When CuZn2Ga [#25] is calculated with HSE06, the volume is 14.4 Å³ per atom.

When Ti4N3O [#65] is calculated with PBEsol, the density of states within about 0.2 eV of the Fermi level is 0.388 states/eV per atom.

When Cd substituting for Al (next to 2 Al, 3 Mg and 6 Zr) in MgZrAl [P-62m] (1 in 9) is calculated with r2SCAN, the density of states within about 0.4 eV of the Fermi level is 0.535 states/eV per atom.

We ran r2SCAN on a film of Mo2B on Si(100) and found that its interface energy is 1.26 J/m².

We ran r2SCAN on La2BiO5 [#5] and found that its electron density of states mass is 1.2 m_e, its effective density of conduction states at 300 K is 3.4e+19 per cm³, its distance to the next conduction band is 2.43 eV, its hole mass is 5.0 m_e, its hole density of states mass is 7.0 m_e and its effective density of valence states at 300 K is 4.6e+20 per cm³.

We ran r2SCAN on Bi6MgO8(SO4)2 [#5] and found that its energy above hull is 0.0 meV/atom, its cohesive energy is 4.26 eV/atom, its density is 7.28 g/cm³ and its formation energy with spin-orbit coupling is -1.485 eV/atom.

We ran BEEF-vdW on the (110) facet of Heusler ScNi2Ga (6.3 Å thin film) (remark: doubtful: it includes the strain energy of another functional's geometry) and found that its surface energy is 1.40 J/m².

We ran r2SCAN on SrMo2O4(AsO4)2 [#14] and found that its elastic constant (C46) is -0.1 GPa.